When YAu5 (F-43m) is calculated with r2SCAN meta-GGA, the unit cell volume is 466.8 Å³ and the number of formula units Z is 4.
We ran r2SCAN+rVV10 on triclinic C18H12CrN3O2 (P-1) and found that its cell volume (72 atoms) is 699.8 Å³.
When Li3NiCoMnO6 (C2) is calculated with DFT (PBE), the volume of the unit cell (24 atoms) is 205.7 Å³.
When tetragonal TaTiW2 (P4/mmm) is calculated with vdW-DF-cx, the unit cell volume (Z = 1) is 64.78 Å³ and the volume per atom is 16.19 Å³.